Compound, Symmetry, Functional, Optical reflectivity R at 450 nm [%], Optical reflectivity R at 550 nm [%], Optical reflectivity R at 633 nm [%], Optical reflectivity R at 650 nm [%]
Ba2MgPt2Sn3, Cm, DFT (r2SCAN), 42, 45, 46, 46
HfAgB, P-3m1, DFT (r2SCAN), 44, 57, 65, 65
La4RuIr2, C2/m, DFT (r2SCAN), 53, 51, 54, 54
Y2CuAu3Ga4, P-4m2, DFT (r2SCAN), 44, 52, 61, 63
Sc2RhSi, Amm2, DFT (r2SCAN), 45, 53, 56, 57
La5In3O, I4/mcm, DFT (r2SCAN), 43, 52, 52, 52
Y2Pt4ZnSn3, P-4m2, DFT (r2SCAN), 38, 40, 51, 52
MgNbRuIr, F-43m, DFT (r2SCAN), 59, 51, 56, 56
DyIr2Si2, P4/nmm, DFT (r2SCAN), 45, 48, 53, 53
Zr2Zn3In, Fmmm, DFT (r2SCAN), 41, 47, 50, 51
Ba3RhBi, Pm-3m, r²SCAN+rVV10, 41, 42, 42, 43
CrTeSe, P3m1, r²SCAN+rVV10, 44, 37, 28, 29
Tl2MnBr4Cl, P4/mmm, r²SCAN+U+rVV10, 13, 11, 9, 9
Sc6GeAs2Te3, C2/m, DFT (r2SCAN), 35, 36, 38, 38
Sr2Pt6Ge3, P-62m, DFT (r2SCAN), 49, 50, 50, 50
YPdCuSn, F-43m, DFT (r2SCAN), 38, 62, 64, 63
Pd8Cu2Si, C2/m, DFT (r2SCAN), 58, 61, 63, 63
LaNb4O6, P4/mmm, DFT (r2SCAN), 36, 44, 45, 42
Na2ZnSi, Cmcm, DFT (r2SCAN), 51, 50, 45, 44
Ni2ZnGe2, P-3m1, DFT (r2SCAN), 48, 55, 56, 55
ordered Hf1.5Zr2.5N, Ibam, DFT (r2SCAN), 49, 51, 56, 57
BaYAg10, Pmmm, DFT (r2SCAN), 55, 72, 76, 77
WPd6Cu5, Cmmm, DFT (r2SCAN), 63, 67, 68, 67
Mg7Au2In, I4/mmm, DFT (r2SCAN), 75, 69, 70, 68